r²SCAN run on CdBe2O3 in #60 finished: density = 5.46 g/cm3, energy above the convex hull of competing phases = 65 meV atom⁻¹, cohesive energy = 5.20 eV atom⁻¹
r²SCAN run on AgInGeS3 in #63 finished: density = 4.99 g/cm3
r²SCAN run on Mg2Hf4Zr in #65 finished: reflectance (λ = 450 nm) = 58 %, reflectance (λ = 550 nm) = 57 %, reflectance (λ = 633 nm) = 63 %, reflectance (λ = 650 nm) = 64 %
r²SCAN run on CoGa4 in R-3m finished: average Bader charge of Co = -0.60 e, average Bader charge of Ga = 0.15 e
r2SCAN+rVV10 run on AgAu2SiTe4 in #121 (remark: metallic, and in good metals electrons carry most of the heat) finished: B/G = 4.93, longitudinal acoustic velocity = 3.19 km/s, shear sound velocity = 1.27 km/s, average sound velocity = 1.44 km/s, TD = 139 K, κL,min = 0.34 W/mK
r2SCAN+rVV10 with HSE06 band edges run on o'-P2O5 in Pnma, O vacancy, site 8d at 0.13 0.0 0.29, in the growth that favours it most finished: formation energy ΔEf with the Fermi level at the center of the bandgap = 1.67 eV
r²SCAN run on AgAl5Se8 in P-42m (remark: signs depend on the cell's orientation) finished: second-order non-linear optical coefficient d14 = -8.75 pm/V
r²SCAN run on PdIrF6 in #148 finished: incompressibility = 39 GPa
r2SCAN shifted to the HSE06 gap run on PbCdTeO6 in P-31c finished: refractive index in the long-wavelength limit = 2.06, high-frequency relative permittivity = 4.23, RI at 589 nm = 2.14, long-wavelength birefringence = 0.103, birefringence at a wavelength of 589 nm = 0.090, energy at which direct absorption first reaches 1 per micrometre = 2.59 eV
r²SCAN run on Fe4Co in R-3m finished: electric field gradient Vzz at Co = 0.36 ×10²¹ V/m², electric field gradient asymmetry η at the cobalt nucleus = 0.00, modulus of the cobalt nuclear quadrupole coupling e²Qq/h = 3.61 MHz, highest Co NQR frequency = 0.773 MHz
r2SCAN+U run on Al2CrO5 in C2/c, at 300 K finished: κph = 15 W/mK, lattice thermal conductivity without isotope scattering = 15 W/mK, polycrystalline lattice thermal conductivity (100 nm grain size) = 9.7 W/mK, lattice thermal diffusivity = 5.1 mm²/s, heat capacity at constant volume (Cv) = 3.03 MJ/(m³ K), heat-capacity-weighted mean anharmonic linewidth relative to frequency (%) = 1.2
r²SCAN run on In2Ti5N3 in #166 finished: density = 6.37 g/cm3, energy above the convex hull of competing phases = 12 meV atom⁻¹, cohesive energy = 5.60 eV atom⁻¹, electronic DOS g(EF) = 0.59 per eV per atom
r²SCAN run on PtAu2Zn in #99 finished: L* = 83, redness (a*) = 2, b* value = 11, CIELAB chroma C* = 11
r2SCAN+rVV10 run on AgBi2SbTe4 in #10 finished: Te-5p N(EF) per eV per Te atom = 0.20
r²SCAN run on PdAg12Au3 in #123 finished: reflectance (λ = 450 nm) = 59 %, reflectance (λ = 550 nm) = 81 %, reflectance (λ = 633 nm) = 88 %, reflectance (λ = 650 nm) = 89 %
r²SCAN run on Na6Ge2S7 in #15 finished: E(VB) − E(VB−1) = 0.00 eV